Simulation summary

* Fe5W4B6 [P4/mbm, #127]: r²SCAN cell volume 300.6 Å³, number of atoms in the cell 30
* CdCu2SiO4 [I-42m, #121]: r²SCAN unit cell volume (16 atoms) 191.4 Å³
* NbCo2Ag [Fm-3m]: TM unit cell volume 213.5 Å³, number of atoms in the cell 16
* AuLi2Ge [F-43m, #216]: r²SCAN cell volume V 234.9 Å³, number of atoms in the cell 16
* B2 cobalt aluminide [Pm-3m, #221]: vdW-DF2 unit cell volume (Z = 1) 24.12 Å³
* ReMnCaO8 [Cm, #8]: rVV10 unit cell volume 334.6 Å³, number of atoms in the cell 22, volume per atom 15.21 Å³
* NiPtNb [Imm2, #44]: RPBE unit cell volume 89.58 Å³, number of formula units Z 2, volume per atom 14.93 Å³
* AlZnBO4 [I-4, #82]: vdW-DF-cx unit cell volume (14 atoms) 143.1 Å³